Computed values

[DFT (r2SCAN)] AgMoAsO6 (space group P-31c): electric field gradient V_zz at As = -0.70 ×10²¹ V/m², η of the EFG at As = 0.00, magnitude of e²qQ/h at the As site = 5.24 MHz, highest As NQR frequency = 2.62 MHz, electric field gradient V_zz at O = 6.69 ×10²¹ V/m², η of the EFG at O = 0.71
[a search for hops corrected in HSE06 (with a learned potential, which alone relaxed some or all structures)] CaGeN (space group P-3m1), ion: Cu, by: interstitial, directions: 1: HSE06 migration barrier of interstitial Cu along the lowest-energy path = 1.243 eV
[DFT (r2SCAN)] 3C-SiC (space group F-43m), B on C's site next to a vacancy of Si (remark: B_C–v_Si(+1) can rearrange into a lower defect; B_C–v_Si(0) can rearrange into a lower defect): ε(0/+) − E_v = -0.05 eV
[r²SCAN+rVV10] Pnma SrHfO3(001) on F-43m InSb(110): minimum interfacial distance = 2.16 angstrom
[DFT (r2SCAN)] CaMgZn4Al4Ge4 (space group P-3m1): G = 45 GPa, elastic modulus = 109 GPa
[r²SCAN+rVV10] ZnBeTe2 (space group I-42d): 1D u_rms(Zn) at 0 K = 0.048 angstrom, 1D u_rms(Be) at 0 K = 0.071 angstrom, 1D u_rms(Te) at 0 K = 0.037 angstrom
[r²SCAN+rVV10] AgZnInTe3 (space group Cm): K_0 = 47 GPa
[DFT (r2SCAN)] D1a MoNi4: CIE 1976 lightness = 86, a* = -1, CIELAB b* = 0.00, C* = 1
[r²SCAN+rVV10] In7Se10 (space group R32): volume = 29.5 A^3/atom
[PBEsol+DMFT] Fe (space group Fm-3m), +1% uniaxial strain along [111]: highest long-lived on-site d-electron moment in the paramagnetic (PM) phase = 0.608 Bohr magnetons, largest instantaneous d-shell magnetic moment = 1.919 Bohr magnetons, QP mass enhancement = 1.891
[r²SCAN with spin–orbit coupling] Cd3O2S (space group Cc) (remark: The undoped crystal's own electrons and holes change the coefficient by 10 μV/K or more up to 10¹⁹ per cm³ at 600 K and up to 10²⁰ at 900 K, and the second set's often at heavier doping and lower temperature too. Those values, of which some even have their sign reversed, hang on the gap, and on giving electrons and holes the same relaxation time. r2SCAN usually makes a gap too narrow. HSE06 gives these bands a gap of 1.14 eV): n_i(300 K) = 1.8e+15 cm⁻³, n_i(600 K) = 3.9e+17 cm⁻³, n_i(900 K) = 3.2e+18 cm⁻³
[DFT (r2SCAN)] Ca2AlGeP (space group P21/m), at 600 K: κ_L along a in a single 100 nm grain = 0.75 W/m·K, lattice thermal conductivity along the b axis within a single 100 nm grain = 1.3 W/m·K, c-axis κ_ph within one 100 nm crystallite = 0.78 W/m·K